Computed values

Ca$_{2}$Pd$_{6}$Sn (C2/m) by r2SCAN => interband ε2 (0.5 eV) 69, interband ε2 (0.75 eV) 63, interband ε2 (1 eV) 43, interband ε2 (1.25 eV) 31, interband ε2 (1.5 eV) 23, interband ε2 (2 eV) 16